Task: estimate the r²SCAN+rVV10 result for P21 HfZrO4(10-2) on Fm-3m CoSi2(110) (remark: this method missed its lab check).
Answer: total (electronic + ionic) out-of-plane dielectric constant of the film 20.8

Task: estimate the r²SCAN+rVV10 result for Fm-3m HfO2(110), distorted by relaxation, on Fm-3m Ag(110) (remark: it rests on a soft mode; this method missed its lab check).
Answer: total (electronic + ionic) out-of-plane dielectric constant of the film 35.5

Q: What does r²SCAN+rVV10 give for silica (101) (P41212) grown on 1L gallium selenide (remark: this method missed its lab check)?
A: The total (electronic + ionic) out-of-plane dielectric constant of the film is 4.08.

Q: What does r²SCAN+rVV10 give for trigonal germanium dioxide (10-10) grown on hexagonal tungsten carbide (11-20) (remark: this method missed its lab check)?
A: The total (electronic + ionic) out-of-plane dielectric constant of the film is 6.43.